- orthorhombic ZnInO(PO4) (Pnma): hybrid DFT (HSE06) calculated Eg^dir 4.68 eV
- rhombohedral LiMgGeNbO6 (R3): DFT (PBEsol) shear modulus 99 GPa, Young's modulus 247 GPa